formula & space group & method & atomic volume [Å³ per atom] \\
\hline
Ra2MgMoO6 & Fm-3m & r²SCAN & 13.9 \\